Computed values

## NiPt<sub>3</sub>Si<sub>4</sub> [P2<sub>1</sub>/m], neutral missing nickel atom (V<sub>Ni</sub>), Ni-rich
r2SCAN meta-GGA results
formation energy without structural relaxation: 1.74 eV
Δμ<sub>tot</sub>: 0.0 Bohr magnetons

## AgCo2S4 [Fd-3m], neutral S vacancy, S-rich
r2SCAN meta-GGA results
formation energy without structural relaxation: 2.13 eV
Δμ<sub>tot</sub>: 0.0 Bohr magnetons

## Co20Al3B6 [Fm-3m], neutral Al vacancy, site 4a at 0 0 0, Al-rich
r2SCAN meta-GGA results
formation energy without structural relaxation: 2.13 eV
Δμ<sub>tot</sub>: 3 Bohr magnetons

## Ti<sub>3</sub>Se<sub>4</sub> [C2/m], neutral missing titanium atom (V<sub>Ti</sub>), site 2a at 0 0 0, Ti-rich
r2SCAN meta-GGA results
formation energy without structural relaxation: 1.65 eV

## Hf2Zn [I4/mmm], neutral Hf vacancy, Hf-rich
r2SCAN meta-GGA results
remark: ends as Zn on Hf's site beside a vacancy of Zn
formation energy without structural relaxation: 3.11 eV

## Ba<sub>6</sub>Au<sub>3</sub>In [P2<sub>1</sub>/m], neutral missing gold atom (V<sub>Au</sub>), site 2e at 0.34 0.25 0.92, Au-rich
r2SCAN meta-GGA results
formation energy without structural relaxation: 1.56 eV

## BiInO<sub>2</sub> [P6<sub>3</sub>/mmc], neutral missing indium atom (V<sub>In</sub>), In-rich
r2SCAN meta-GGA results
formation energy without structural relaxation: 5.60 eV

## Sc<sub>6</sub>IrTe<sub>2</sub> [P-62m], neutral missing tellurium atom (V<sub>Te</sub>), Te-rich
r2SCAN meta-GGA results
formation energy without structural relaxation: 4.35 eV

## anti-ThCr2Si2-type Gd<sub>2</sub>BiO<sub>2</sub>, neutral missing gadolinium atom (V<sub>Gd</sub>), Gd-rich
r2SCAN meta-GGA results
formation energy without structural relaxation: 8.73 eV
Δμ<sub>tot</sub>: 7 Bohr magnetons

## Ba2Ag2NiO2Se2 [I4/mmm], neutral O vacancy, O-rich
r2SCAN meta-GGA results
formation energy without structural relaxation: 4.29 eV
Δμ<sub>tot</sub>: 0.0 Bohr magnetons

## InS [Pnnm], neutral S vacancy, S-rich
r2SCAN meta-GGA results
formation energy without structural relaxation: 3.10 eV
Δμ<sub>tot</sub>: 0.0 Bohr magnetons

## InNbTeO<sub>5</sub>(TeO<sub>3</sub>) [Pca2<sub>1</sub>], neutral missing oxygen atom (V<sub>O</sub>), site 4a at 0.19 0.16 0.99, O-rich
r2SCAN meta-GGA results
formation energy without structural relaxation: 4.32 eV
Δμ<sub>tot</sub>: 0.0 Bohr magnetons